First-principles data

1. γ''-NbNi3 [I4/mmm, #139]: PBEsol Debye temperature derived from elastic moduli 473.7 K
2. Bi2PoTe2 [R-3m]: rev-vdW-DF2 theoretical density 8.23 g cm⁻³, ΔE vs. competing phases 22 meV per atom, density of states at the Fermi level 0.00 per eV per atom
3. Ag2In3 [P-3m1, #164]: r²SCAN softest optical mode frequency at q = 0 (negative if unstable) 46.63 1/cm
4. YCo5 [P6/mmm, #191], -1.5% biaxial strain in the (0001) plane, other dimensions held: SevenNet-l3i5 (machine-learned potential) strain energy per atom 5.864 meV per atom, mean in-plane stress σ∥ (positive = tensile) -4.663 GPa